crystal & space group & theory & remark & result \\
\hline
orthorhombic Zr$_{2}$AuP & No. 38 & HSE06 hybrid DFT & - & unit cell volume 149.5 Å³; number of formula units Z 2 \\
monoclinic K$_{2}$CaGe$_{2}$S$_{4}$ & No. 12 & SevenNet-0+D3(BJ) (machine-learned potential) & - & unit cell volume 434.3 Å³; number of atoms in the cell 18 \\
tetragonal RbScO$_{2}$ & No. 122 & AM05 & - & unit cell volume (16 atoms) 304.5 Å³ \\
orthorhombic HfMnAl & No. 74 & r2SCAN meta-GGA & - & unit cell volume (Z = 4) 199.8 Å³; volume per atom 16.65 Å³ \\
monoclinic Al$_{6}$Ga$_{2}$P$_{7}$N & No. 8 & DFT (PBE) & - & unit cell volume (Z = 2) 618.0 Å³ \\
rooseveltite (BiAsO$_{4}$) & - & SevenNet-0 (machine-learned potential) & - & unit cell volume (Z = 4) 337.2 Å³; volume per atom 14.05 Å³ \\
monoclinic Cs$_{2}$RbAg$_{2}$GaS$_{4}$ & No. 14 & r2SCAN+rVV10 & - & unit cell volume 1267 Å³; number of atoms in the cell 40 \\
rhombohedral Na$_{2}$SrBe$_{2}$F$_{8}$ & No. 166 & SevenNet-0+D3(BJ) (machine-learned potential) & - & unit cell volume (hexagonal axes, Z = 3) 452.7 Å³ \\
orthorhombic MgTe$_{2}$ & No. 58 & HSE06 hybrid DFT & - & unit cell volume (6 atoms) 181.5 Å³ \\
tetragonal KNi$_{2}$Se$_{2}$ & No. 139 & DFT (PBEsol) & - & unit cell volume (Z = 2) 192.0 Å³ \\
AlRhF6 & R-3 & PET-MAD-S 1.6+D3(BJ) (machine-learned potential) & - & unit cell volume (hexagonal axes) 261.5 Å³; number of atoms in the cell 24 \\
Hf3ZrO8 & P1 & r2SCAN meta-GGA & - & unit cell volume 134.3 Å³; number of formula units Z 1; volume per atom 11.19 Å³ \\
tetragonal Hf$_{2}$TiZrN$_{4}$ & No. 119 & RPBE & - & unit cell volume 185.0 Å³; number of atoms in the cell 16 \\
rhombohedral KN$_{3}$ & No. 166 & r2SCAN+rVV10 & - & unit cell volume (hexagonal axes, 12 atoms) 236.8 Å³; volume per atom 19.73 Å³ \\
rhombohedral In$_{2}$Ga$_{5}$N$_{7}$ & No. 160 & DFT (PBEsol) & - & unit cell volume (hexagonal axes, 42 atoms) 525.3 Å³ \\
tetragonal AgCd$_{2}$AlTe$_{4}$ & No. 121 & PBE0 & - & unit cell volume 527.6 Å³; number of atoms in the cell 16; volume per atom 32.97 Å³ \\
tetragonal TaMnPd$_{6}$ & No. 123 & r2SCAN meta-GGA & - & unit cell volume 120.2 Å³; number of atoms in the cell 8 \\
trigonal InBAlN$_{3}$ & No. 156 & PET-OMat-S (machine-learned potential) & - & unit cell volume (12 atoms) 129.6 Å³ \\
orthorhombic RbTa$_{2}$S$_{4}$ & No. 59 & r2SCAN meta-GGA & - & unit cell volume 658.6 Å³; number of formula units Z 4 \\
CdI2-type HfS$_{2}$ & - & r2SCAN+rVV10 & - & unit cell volume 66.74 Å³; number of formula units Z 1 \\
TiPt2H & I-4m2 & r2SCAN meta-GGA & - & unit cell volume (Z = 2) 100.6 Å³ \\
CrPdFeNi3 & R3m & PET-OMat-S (machine-learned potential) & not the ground state & unit cell volume (hexagonal axes) 222.8 Å³; number of atoms in the cell 18 \\
rhombohedral Pd$_{4}$Se$_{3}$S$_{5}$ & No. 146 & DFT (PBEsol) & - & unit cell volume (hexagonal axes, 36 atoms) 640.3 Å³; volume per atom 17.79 Å³ \\
Sn2Hg2STe2Se & Pm & r2SCAN+rVV10 & - & unit cell volume (8 atoms) 216.2 Å³ \\
trigonal NiAgAu$_{2}$In$_{2}$ & No. 156 & DFT (PBEsol) & - & unit cell volume (6 atoms) 103.6 Å³ \\
orthorhombic Li$_{2}$BaGe & No. 59 & r2SCAN meta-GGA & - & unit cell volume 200.4 Å³; number of atoms in the cell 8 \\
trigonal Mg2Rh2IrBi & P-3m1 & r2SCAN meta-GGA & - & unit cell volume (Z = 1) 96.18 Å³ \\
tetragonal BaPtZn$_{2}$Ga & No. 107 & MS0 & - & unit cell volume (10 atoms) 212.6 Å³ \\
tetragonal Ca$_{2}$LaGeP & No. 99 & LAK & - & unit cell volume (5 atoms) 168.9 Å³; volume per atom 33.79 Å³ \\
tetragonal CsMnCoAs$_{2}$ & No. 123 & r2SCAN meta-GGA & - & unit cell volume 476.2 Å³; number of atoms in the cell 20 \\
Heusler Ru$_{2}$HfSn & No. 225 & r2SCAN+D3 & - & unit cell volume (Z = 4) 259.4 Å³ \\
BaHgGeSe4 & I-4 & DFT (PBE) & - & unit cell volume 435.8 Å³; number of formula units Z 2 \\